First-principles data

Formula & Space group & Theory & Result \\
\hline
monoclinic AsNb9O25 & C2 & G0W0@r2SCAN & theoretical band gap by G0W0 4.03 eV \\
trigonal AlGe2YZn & P3m1 & HSE06 hybrid DFT & theoretical band gap 0.0 eV \\